cubic GaAl3Sb4 (P-43m) by r²SCAN's bands fitted to HSE06's (with spin-orbit coupling) -> band gap of the bands used, in HSE06 with spin-orbit coupling 0.90 eV